Calculated properties

Ti2Pt (Fd-3m, #227) by r2SCAN => unit cell volume (Z = 32) 1616 Å³
half-Heusler LiInGe by LDA => cell volume V (Z = 4) 239.3 Å³, volume per atom 19.94 Å³